Simulation summary

crystal  space group  method  remark  result
TiCo4Cu3  I4/mmm  r2SCAN  doubtful  cell volume 187.8 Å³; number of formula units Z 2; volume per atom 11.74 Å³
Mg2 N2 Zn1  P-3m1  PET-OMat-S (machine-learned potential)  -  cell volume (Z = 1) 58.13 Å³
YSc15Ge16O56  R-3m  r2SCAN  -  cell volume (hexagonal axes) 2677 Å³; number of atoms in the cell 264
F8 Pa1 Tl3  Pm-3m  r2SCAN  -  cell volume 231.7 Å³; number of formula units Z 1; volume per atom 19.31 Å³
Au1 In1 S2  Iba2  r2SCAN+rVV10  -  cell volume 737.0 Å³; number of atoms in the cell 32
Cu3 Y2 Zn1  R-3m  r2SCAN+SOC  -  cell volume (hexagonal axes) 311.8 Å³; number of atoms in the cell 18
Ge1 Hf3 O8  P4/mmm  PBE  -  cell volume 128.6 Å³; number of atoms in the cell 12
tetragonal erbium disilicide  -  HSE06  doubtful: it relaxed to a cell whose proportions differ from the given one's by over 8%  cell volume (12 atoms) 236.4 Å³; volume per atom 19.70 Å³
lead chlorophosphate  P6_3/m  revPBE  -  cell volume 697.6 Å³; number of atoms in the cell 42; volume per atom 16.61 Å³
Ti6Pd7Al16  Fm-3m  r2SCAN  -  cell volume 1795 Å³; number of formula units Z 4
ordered Cs0.5K0.5InF3  R3  HSE06  -  cell volume (hexagonal axes, 30 atoms) 611.3 Å³
Cl8 Hf1 Zr1  P2  PBE+D3(BJ)  doubtful  cell volume 274.2 Å³; number of formula units Z 1
ordered HgSe0.5Te0.5  Pmn2_1  PBEsol  -  cell volume 253.6 Å³; number of atoms in the cell 8; volume per atom 31.70 Å³
Pb2SnSTe2  P-3m1  PET-OMat-S (machine-learned potential)  -  cell volume 190.1 Å³; number of atoms in the cell 6; volume per atom 31.69 Å³
Ge6 O14 Pb1  C2/m  r2SCAN+rVV10  -  cell volume (Z = 2) 408.7 Å³
epsilon-dititanium nitride  P4_2/mnm  PBEsol  -  cell volume 72.19 Å³; number of atoms in the cell 6